Calculated properties

CsCl-type IrAl
functional: PBEsol+SOC
resistivity temperature coefficient α at 300 K: 0.38 % per K
electrical resistivity at 77 K: 0.70 micro-ohm cm
resistivity of a 8 nm nanowire along the most favorable of the three axes at 300 K: 43 micro-ohm cm
300 K current-weighted mean free path of conduction electrons: 86 nm
Drude scattering time τ at 300 K: 67 fs
κ$_{el}$ at 300 K from the Wiedemann–Franz relation: 160 W/m-K

Ni3Sn in P63/mmc
functional: PBEsol+SOC
resistivity temperature coefficient α at 300 K: 0.37 % per K
electrical resistivity at 77 K: 1.6 micro-ohm cm
resistivity of a 8 nm nanowire along the most favorable of the three axes at 300 K: 13 micro-ohm cm
300 K current-weighted mean free path of conduction electrons: 13 nm
Drude scattering time τ at 300 K: 28 fs
κ$_{el}$ at 300 K from the Wiedemann–Franz relation: 66 W/m-K

YAgSn in P63mc
functional: DFT-r2SCAN
resistivity temperature coefficient α at 300 K: 0.35 % per K
electrical resistivity at 77 K: 6.0 micro-ohm cm
resistivity of a 8 nm nanowire along the most favorable of the three axes at 300 K: 89 micro-ohm cm
300 K current-weighted mean free path of conduction electrons: 30 nm
Drude scattering time τ at 300 K: 46 fs
κ$_{el}$ at 300 K from the Wiedemann–Franz relation: 23 W/m-K

ZrNb2C2 in Immm
functional: DFT-r2SCAN
resistivity temperature coefficient α at 300 K: 0.44 % per K
electrical resistivity at 77 K: 1.7 micro-ohm cm
resistivity of a 8 nm nanowire along the most favorable of the three axes at 300 K: 21 micro-ohm cm
300 K current-weighted mean free path of conduction electrons: 10 nm
Drude scattering time τ at 300 K: 17 fs
κ$_{el}$ at 300 K from the Wiedemann–Franz relation: 42 W/m-K

cubic In1 O1 Sc3 in Pm-3m, no. 221
functional: DFT-r2SCAN
resistivity temperature coefficient α at 300 K: 0.40 % per K
electrical resistivity at 77 K: 3.2 micro-ohm cm
resistivity of a 8 nm nanowire along the most favorable of the three axes at 300 K: 51 micro-ohm cm
300 K current-weighted mean free path of conduction electrons: 4.7 nm
Drude scattering time τ at 300 K: 12 fs
κ$_{el}$ at 300 K from the Wiedemann–Franz relation: 22 W/m-K

hexagonal Ni1 P1 W1 in P-62m, no. 189
functional: PBEsol+SOC
resistivity temperature coefficient α at 300 K: 0.38 % per K
electrical resistivity at 77 K: 15 micro-ohm cm
resistivity of a 8 nm nanowire along the most favorable of the three axes at 300 K: 130 micro-ohm cm
300 K current-weighted mean free path of conduction electrons: 2.5 nm
Drude scattering time τ at 300 K: 6.5 fs
κ$_{el}$ at 300 K from the Wiedemann–Franz relation: 6.7 W/m-K

tetragonal Ru4 Sn6 Y1 in I-42m, no. 121
functional: DFT-r2SCAN
resistivity temperature coefficient α at 300 K: 0.35 % per K
electrical resistivity at 77 K: 50 micro-ohm cm
resistivity of a 8 nm nanowire along the most favorable of the three axes at 300 K: 280 micro-ohm cm
300 K current-weighted mean free path of conduction electrons: 1.6 nm
Drude scattering time τ at 300 K: 7.6 fs
κ$_{el}$ at 300 K from the Wiedemann–Franz relation: 2.7 W/m-K